## Ga4LaNaS8 [Fddd, #70]
DFT-r2SCAN results
cell volume: 5100 Å³
number of atoms in the cell: 224
volume per atom: 22.77 Å³

## Sr7Os4O19 [C2/m]
DFT-r2SCAN results
cell volume (Z = 2): 781.2 Å³

## PtV5 [Cmmm, #65]
DFT-r2SCAN results
cell volume: 160.9 Å³
number of atoms in the cell: 12

## HgTa3 [Pm-3m, #221]
RPBE results
cell volume (4 atoms): 75.31 Å³
volume per atom: 18.83 Å³

## AgRh3Ir2 [P3m1, #156]
OFR2 results
cell volume (6 atoms): 85.75 Å³

## Mg2NaCsP2 [P4mm, #99]
DFT-PBEsol results
cell volume: 157.9 Å³
number of formula units Z: 1

## NiW [Cmcm, #63]
PET-OMat-S (machine-learned potential) results
cell volume: 107.0 Å³
number of atoms in the cell: 8

## In3CdRh2 [Fmmm, #69]
DFT-PBEsol results
cell volume: 495.5 Å³
number of formula units Z: 4

## Cd3ZnHgSeTe4 [C222]
PET-OMat-S (machine-learned potential) results
cell volume: 1347 Å³
number of formula units Z: 4
volume per atom: 33.68 Å³

## Al4Ni2Mn [R-3m, #166]
PET-OMat-S (machine-learned potential) results
cell volume (hexagonal axes): 283.7 Å³
number of atoms in the cell: 21
volume per atom: 13.51 Å³

## MoHfN2 [P-6m2, #187]
vdW-DF-cx results
cell volume: 42.91 Å³
number of atoms in the cell: 4

## AgMgAuPt [P2/m, #10]
DFT-r2SCAN results
cell volume (Z = 2): 133.2 Å³

## Zr2Cr3Si5 [P1]
DFT-r2SCAN results
cell volume (30 atoms): 447.3 Å³

## Ni3W [P6_3/mmc, #194]
DFT-r2SCAN results
cell volume (8 atoms): 92.96 Å³
volume per atom: 11.62 Å³

## InAgSr [Imm2, #44]
r²SCAN+rVV10 results
cell volume: 323.8 Å³
number of atoms in the cell: 12
volume per atom: 26.99 Å³

## RhLa2 [Pnnm, #58]
DFT-r2SCAN results
cell volume: 198.1 Å³
number of atoms in the cell: 6
volume per atom: 33.02 Å³

## Cu4NiP2 [P6_3cm, #185]
r²SCAN+rVV10 results
cell volume (42 atoms): 493.9 Å³

## Ga2InN3 [Cmc2_1, #36]
r²SCAN+rVV10 results
cell volume (Z = 4): 301.4 Å³

## NiCu [Pmma]
SevenNet-l3i5 (machine-learned potential) results
cell volume: 45.09 Å³
number of atoms in the cell: 4
volume per atom: 11.27 Å³

## C15 Rh2Sr
r²SCAN+SOC results
cell volume (Z = 8): 455.3 Å³

## high quartz (SiO2)
DFT (LDA) results
cell volume (Z = 3): 121.3 Å³

## Tl3AsS4 [Pnma]
r²SCAN+rVV10 results
cell volume: 870.4 Å³
number of atoms in the cell: 32
volume per atom: 27.20 Å³

## Tl2MgSrCl6 [R-3, #148]
GAM results
cell volume (hexagonal axes): 904.4 Å³
number of atoms in the cell: 30
volume per atom: 30.15 Å³

## BaGeS2 [Pmc2_1, #26]
r²SCAN+rVV10 results
cell volume (8 atoms): 207.8 Å³
volume per atom: 25.97 Å³

## BiCo5Ti [P4/mmm, #123]
DFT-r2SCAN results
cell volume (Z = 2): 209.3 Å³

## HfZr2TiO8 [C222]
DFT-PBEsol results
cell volume: 321.5 Å³
number of formula units Z: 2

## CoInCa3O6 [R-3c, #167]
PBE+U results
cell volume (hexagonal axes): 801.9 Å³
number of atoms in the cell: 66
volume per atom: 12.15 Å³

## W3HfO8 [C2/m, #12]
optB88-vdW results
cell volume: 280.7 Å³
number of atoms in the cell: 24

## AlF3 [P-1, #2]
DFT-r2SCAN results
cell volume (80 atoms): 873.6 Å³

## Bi2AsO6H [Cm, #8]
DFT-r2SCAN results
cell volume (20 atoms): 254.2 Å³

## MnNi8Cu2 [C2/m]
PET-OMat-S (machine-learned potential) results
cell volume: 244.2 Å³
number of formula units Z: 2

## Sr2CaBi2Cu2O8 [I4/mmm]
r²SCAN+rVV10 results
cell volume: 424.8 Å³
number of formula units Z: 2